Calculated properties

IrNbTaTi (space group F-43m, cubic) by r²SCAN => calculated band gap with spin-orbit coupling 0.00 eV
BiNbTi6 (space group Amm2, orthorhombic) by r²SCAN => calculated band gap with spin-orbit coupling 0.00 eV